Within the study of a defect in DD-RSH-CAM (with r2SCAN's lattice and size correction), the In(i) defect in Y3InO6 in R-3, No. 148 is found to have a donor level below the CBM (DD-RSH-CAM) of 1.81 eV, a DD-RSH-CAM acceptor ionisation energy of the defect, measured from the valence band edge of 4.75 eV and a deepest defect level from the nearest band edge (DD-RSH-CAM) of 2.27 eV.